Computed values

1. V5Ge [Cmmm], (010) surface, ending in V over V and V and, on the other side, ending in VGe over V: r²SCAN mean E_surf 2.05 J/m^2, average isotropic surface stress (positive = tensile) 1.8 N/m
2. C15 ScCo₂ (110) surface, top layer ScCo, then Co and, on the other side, top layer Co, then ScCo: r²SCAN mean E_surf 2.20 J/m^2, average isotropic surface stress (positive = tensile) 0.7 N/m
3. CaPd5 [P6/mmm], (10-10) surface, ending in Pd over 2 Pd and, on the other side, ending in CaPd over Pd: r²SCAN mean E_surf 1.38 J/m^2, average isotropic surface stress (positive = tensile) 0.5 N/m
4. Ca2Pd3Al [R-3m], (01-12) surface, ending in Ca over 2 Pd and, on the other side, ending in PdAl over Ca: r²SCAN mean E_surf 1.11 J/m^2, average isotropic surface stress (positive = tensile) 1.5 N/m
5. CrMn2GeC [I4/mcm], (101) surface, ending in Mn over CrGe, Mn and C and, on the other side, ending in C over Mn: r²SCAN mean E_surf 1.79 J/m^2, average isotropic surface stress (positive = tensile) 0.2 N/m
6. V2Rh3Ir3 [Amm2], (001) surface, ending in 2 Ir over VIr and, on the other side, ending in 2 Rh over VRh: r²SCAN mean E_surf 2.80 J/m^2, average isotropic surface stress (positive = tensile) 2.1 N/m
7. Cu₃GaAl₂Se₆ (111) surface [C2], top layer 3 Se, then 3 Al, 3 Se and Ga₂Al and, on the other side, top layer 3 Cu, then 3 Se, 3 Cu, 3 Se and Ga₂Al: r²SCAN mean E_surf 0.49 J/m^2, average isotropic surface stress (positive = tensile) 0.0 N/m
8. Cu₂CoSnSe₄ (112) surface [I4̄2m], top layer 0.5 Se (out of 3 Se), then Cu₂CoSn and, on the other side, top layer 2.5 Se (out of 3 Se), then Se: r²SCAN mean E_surf 0.55 J/m^2, average isotropic surface stress (positive = tensile) 0.4 N/m
9. MnPd₂As (100) surface [Fm3̄m], top layer 2 Pd, then MnAs and, on the other side, top layer MnAs, then 2 Pd: r²SCAN mean E_surf 1.07 J/m^2, average isotropic surface stress (positive = tensile) 1.6 N/m
10. Ba2Ag4In3Sn [P-4m2], (100) surface, ending in BaAg2In2 over BaAg2InSn and, on the other side, ending in BaAg2InSn over BaAg2In2: r²SCAN mean E_surf 0.69 J/m^2, average isotropic surface stress (positive = tensile) 0.8 N/m
11. NdCr₄Al₈ (110) surface [I4/mmm], top layer 2 Al, then 2 Al and 2 Cr and, on the other side, top layer NdCr₂, then 2 Al: r²SCAN mean E_surf 1.70 J/m^2, average isotropic surface stress (positive = tensile) 0.8 N/m
12. SmAu3Al7 [R-3c], (01-12) surface, ending in half a plane of Al over Au and, on the other side, ending in half a plane of Al over Al and AuAl: r²SCAN mean E_surf 1.44 J/m^2, average isotropic surface stress (positive = tensile) 0.9 N/m
13. BaCuN (110) surface [C2/c], top layer N, then Ba and, on the other side, top layer BaCuN, then Cu: r²SCAN mean E_surf 0.93 J/m^2, average isotropic surface stress (positive = tensile) 0.3 N/m
14. CaLaSn (101) surface [I4/mmm], top layer Ca, then La and, on the other side, top layer La, then Sn: r²SCAN mean E_surf 0.92 J/m^2, average isotropic surface stress (positive = tensile) 0.5 N/m